Simulation summary

Calculations on CuAu-type PtNi with OFR2 yield a unit cell volume (Z = 1) of 25.82 Å³.